When FeGaTeO6 (P-31c) is calculated with HSE06 hybrid DFT, the high-frequency dielectric constant is 4.52, the refractive index n is 2.12, the birefringence Δn is 0.041, the below-gap reflectance is 0.130 and the electronic part of the polarisability (α_el) is 12.3 Å³ per formula unit.
We ran HSE06 hybrid DFT on β-BaV₂(P₂O₇)₂ and found that its high-frequency dielectric constant is 2.78, its refractive index n is 1.67, its birefringence Δn is 0.029, its below-gap reflectance is 0.063 and its electronic part of the polarisability (α_el) is 25.4 Å³ per formula unit.
When sodium hexanitrorhodate(III) (Na₃Rh(NO₂)₆) (R-3m, rhombohedral) is calculated with HSE06 hybrid DFT, the high-frequency dielectric constant is 2.73, the refractive index n is 1.65, the birefringence Δn is 0.124, the below-gap reflectance is 0.061 and the electronic part of the polarisability (α_el) is 23.5 Å³ per formula unit.
We ran PBE0 on dibismuth trimolybdenum dodecaoxide (Bi₂Mo₃O₁₂) (P2₁/c, monoclinic) and found that its high-frequency dielectric constant is 4.39.
We ran HSE06 hybrid DFT on La₄Cu₄O₄SeS₃ (P4mm, tetragonal) and found that its high-frequency dielectric constant is 6.11, its refractive index n is 2.47, its birefringence Δn is 0.176, its below-gap reflectance is 0.180 and its electronic part of the polarisability (α_el) is 41.5 Å³ per formula unit.
We ran HSE06 hybrid DFT on CsLi(NH2)2 (P6222) and found that its high-frequency dielectric constant is 2.80, its refractive index n is 1.67, its birefringence Δn is 0.054, its below-gap reflectance is 0.063 and its electronic part of the polarisability (α_el) is 8.56 Å³ per formula unit.
We ran r2SCAN+U and HSE06 on Ag2CuMnO4 (P2/m) and found that its high-frequency dielectric constant is 6.79, its ionic dielectric constant is 4.41, its refractive index n is 2.61, its birefringence Δn is 0.245, its below-gap reflectance is 0.198 and its electronic part of the polarisability (α_el) is 15.1 Å³ per formula unit.
We ran HSE06 hybrid DFT on orthorhombic perovskite scandium chromite and found that its high-frequency dielectric constant is 4.85, its refractive index n is 2.20, its birefringence Δn is 0.063, its below-gap reflectance is 0.141 and its electronic part of the polarisability (α_el) is 6.69 Å³ per formula unit.